Q: What does DFT (PBEsol) give for monoclinic IrPtRh₂ (No. 10)?
A: The unit cell volume (4 atoms) is 56.05 Å³.

Q: What does DFT (PBEsol) give for tetragonal Mg₃RhAg₂ (No. 123)?
A: The unit cell volume (6 atoms) is 99.88 Å³.

Task: estimate the DFT (PBEsol) result for VCo3Te4 (P-43m).
Answer: unit cell volume 168.6 Å³, number of formula units Z 1 and volume per atom 21.08 Å³

Task: estimate the r²SCAN+rVV10 result for Ra5V3O12F (P63/m).
Answer: unit cell volume 785.0 Å³, number of atoms in the cell 42 and volume per atom 18.69 Å³

Q: What does DFT (PBEsol) give for hexagonal Be (No. 194)?
A: The unit cell volume (2 atoms) is 15.68 Å³ and the volume per atom is 7.842 Å³.

Task: estimate the PET-OMAD-S (machine-learned potential) result for tetragonal HfTiZnIn (No. 99).
Answer: unit cell volume (4 atoms) 71.56 Å³

Q: What does PET-MAD-S 1.6 (machine-learned potential) give for orthorhombic ZrPb (No. 62)?
A: The unit cell volume (8 atoms) is 197.0 Å³.

Q: What does WC give for cubic Li₆AsO₅I (No. 216)?
A: The unit cell volume (52 atoms) is 633.0 Å³.

Q: What does r²SCAN+rVV10 give for hexagonal YBr₂F (No. 194)?
A: The unit cell volume (Z = 2) is 189.4 Å³.

Q: What does DFT (r2SCAN) give for hexagonal Zr₅W₂Ge₂C₆ (No. 194)?
A: The unit cell volume is 409.8 Å³ and the number of formula units Z is 2.

Task: estimate the PET-OMAD-S (machine-learned potential) result for cubic Te (No. 221).
Answer: unit cell volume 31.12 Å³ and number of atoms in the cell 1

Q: What does MACE-MPA-0 (machine-learned potential) give for cubic Zn₂GaSi (No. 225)?
A: The unit cell volume is 269.1 Å³ and the number of formula units Z is 4.

Task: estimate the rev-vdW-DF2 result for tetragonal Cr₅B₃ (No. 140).
Answer: unit cell volume 290.6 Å³, number of formula units Z 4 and volume per atom 9.080 Å³

Task: estimate the r²SCAN+rVV10 result for orthorhombic CdZn₂Se₂S (No. 36).
Answer: unit cell volume (24 atoms) 556.3 Å³

Q: What does DFT (PBEsol) give for orthorhombic TiNb₂WP₄ (No. 25)?
A: The unit cell volume (Z = 1) is 120.0 Å³.

Q: What does DFT (PBEsol) give for rhombohedral Zr₂AuGa₃ (No. 166)?
A: The unit cell volume (hexagonal axes) is 307.5 Å³, the number of atoms in the cell is 18 and the volume per atom is 17.09 Å³.

Task: estimate the DFT (r2SCAN) result for tetragonal Sc₂InSi₂ (No. 127).
Answer: unit cell volume 186.8 Å³, number of atoms in the cell 10 and volume per atom 18.68 Å³

Task: estimate the DFT (r2SCAN) result for rhombohedral PdPbI₆ (No. 166).
Answer: unit cell volume (hexagonal axes) 1025 Å³ and number of atoms in the cell 24

Q: What does DFT (r2SCAN) give for triclinic Na₂Li₈U₁₁W₂O₄₄ (No. 2)?
A: The unit cell volume is 893.1 Å³ and the number of formula units Z is 1.

Task: estimate the r²SCAN+D3 result for CaF2·6H2O (C2).
Answer: unit cell volume 368.3 Å³ and number of formula units Z 2

Task: estimate the PET-MAD-S 1.6 (machine-learned potential) result for KF2H (P63/mmc).
Answer: unit cell volume (8 atoms) 135.4 Å³

Q: What does DFT (PBEsol) give for MoZrCrRu (P4mm)?
A: The unit cell volume (Z = 1) is 60.45 Å³ and the volume per atom is 15.11 Å³.

Task: estimate the DFT (r2SCAN) result for tetragonal Sc₂IrPd₃Sn₄ (No. 115).
Answer: unit cell volume (10 atoms) 207.2 Å³ and volume per atom 20.72 Å³

Q: What does GFN1-xTB (tight binding) give for hexagonal WTiMo₂S₈ (No. 187) (remark: doubtful: it relaxed to a cell whose proportions differ from the given one's by over 8%)?
A: The unit cell volume is 208.4 Å³ and the number of atoms in the cell is 12.

Q: What does DFT (PBEsol) give for orthorhombic Nb₅Ni (No. 65)?
A: The unit cell volume is 196.1 Å³ and the number of atoms in the cell is 12.

Q: What does PET-OMat-S (machine-learned potential) give for SnBi2Se2Te2 (I-4m2)?
A: The unit cell volume is 451.9 Å³ and the number of atoms in the cell is 14.

Q: What does r²SCAN+rVV10 give for Co2Ni3Si10 (I4/mmm)?
A: The unit cell volume (Z = 2) is 379.3 Å³ and the volume per atom is 12.64 Å³.

Task: estimate the r²SCAN+U result for FeTiO3 (Cc).
Answer: unit cell volume (20 atoms) 210.8 Å³

Task: estimate the r²SCAN+U+rVV10 result for tetragonal Cu(NO₃)₂ (No. 88).
Answer: unit cell volume 954.0 Å³ and number of atoms in the cell 72

Task: estimate the DFT (r2SCAN) result for trigonal PtTiAl₃ (No. 156).
Answer: unit cell volume 85.91 Å³, number of atoms in the cell 5 and volume per atom 17.18 Å³

Task: estimate the HISS result for cubic HfFeIrAl (No. 216).
Answer: unit cell volume (16 atoms) 230.9 Å³

Task: estimate the DFT (LDA) result for trigonal HfSSe (No. 156).
Answer: unit cell volume (3 atoms) 66.13 Å³